First-principles data

tetragonal intermetallic BaPtIn6 [P4/mmm] | r2SCAN meta-GGA | elastic constant C11 95.9 GPa | elastic constant C12 33.9 GPa | elastic constant C13 41.5 GPa | elastic constant C33 92.9 GPa | elastic constant C44 25.1 GPa | elastic constant C66 27.4 GPa
Ag4ZnPd3O8 [C2/m] | r2SCAN meta-GGA | elastic constant C11 169 GPa | elastic constant C12 92.7 GPa | elastic constant C13 112 GPa | elastic constant C23 120 GPa | elastic constant C33 335 GPa
triclinic Cr4OF11 [P1] | r2SCAN+U | elastic constant C24 13.0 GPa | elastic constant C25 -1.1 GPa | elastic constant C26 -5.2 GPa | elastic constant C34 19.0 GPa | elastic constant C35 -1.0 GPa | elastic constant C36 1.1 GPa
YZn10Al2 [Fmmm] | r2SCAN meta-GGA | elastic constant C44 79.0 GPa | elastic constant C55 55.9 GPa | elastic constant C66 64.9 GPa
orthorhombic Ti4NbB6 (titanium niobium boride) [Cmmm] | r2SCAN meta-GGA | elastic constant C11 580 GPa | elastic constant C12 69.6 GPa | elastic constant C13 109 GPa | elastic constant C22 489 GPa | elastic constant C23 130 GPa | elastic constant C33 441 GPa
orthorhombic SrIn2Se2S2 [Cccm] | r2SCAN+rVV10 | elastic constant C11 108 GPa | elastic constant C12 18.6 GPa | elastic constant C13 22.0 GPa | elastic constant C22 55.2 GPa | elastic constant C23 18.8 GPa | elastic constant C33 61.8 GPa
rhombohedral Ba2EuTaO6 (barium europium tantalum oxide) [R-3] | r2SCAN meta-GGA | elastic constant C11 208 GPa | elastic constant C12 122 GPa | elastic constant C13 95.9 GPa | elastic constant C33 205 GPa | elastic constant C44 53.6 GPa | elastic constant C14 5.5 GPa
BaZnSe2 [Pnma] | r2SCAN+rVV10 | elastic constant C11 53.7 GPa | elastic constant C12 24.8 GPa | elastic constant C13 38.2 GPa | elastic constant C22 78.3 GPa | elastic constant C23 28.2 GPa | elastic constant C33 60.7 GPa
hexagonal intermetallic Ni6RhIr [P-6m2] | r2SCAN meta-GGA | elastic constant C11 368 GPa | elastic constant C12 198 GPa | elastic constant C13 154 GPa | elastic constant C33 390 GPa | elastic constant C44 49.6 GPa
orthorhombic CaPdZn2Ge (calcium palladium zinc germanide) [Imm2] | r2SCAN meta-GGA | elastic constant C44 26.1 GPa | elastic constant C55 24.7 GPa | elastic constant C66 19.7 GPa
TiNbTe4 [P2/m] | r2SCAN+rVV10 | elastic constant C44 16.8 GPa | elastic constant C55 16.6 GPa | elastic constant C66 35.1 GPa | elastic constant C15 -6.1 GPa | elastic constant C25 6.3 GPa | elastic constant C35 0.0 GPa
BaRuZn2Ga [P4/mmm] | r2SCAN meta-GGA | elastic constant C11 172 GPa | elastic constant C12 23.3 GPa | elastic constant C13 16.8 GPa | elastic constant C33 209 GPa | elastic constant C44 14.4 GPa | elastic constant C66 18.0 GPa
monoclinic Cu2Ge2AsP3 [C2] | r2SCAN meta-GGA | elastic constant C46 -11.4 GPa
orthorhombic intermetallic YFe6Al6 [Immm] | r2SCAN meta-GGA | elastic constant C44 57.2 GPa | elastic constant C55 96.9 GPa | elastic constant C66 62.0 GPa
monoclinic Zr4N3 (zirconium nitride) [C2/m] | r2SCAN meta-GGA | elastic constant C46 -1.7 GPa
monoclinic Ca2BiPdO6 (calcium bismuth palladium oxide) [P21/c] | r2SCAN meta-GGA | elastic constant C44 65.6 GPa | elastic constant C55 43.8 GPa | elastic constant C66 74.8 GPa | elastic constant C15 -1.4 GPa | elastic constant C25 6.5 GPa | elastic constant C35 -0.4 GPa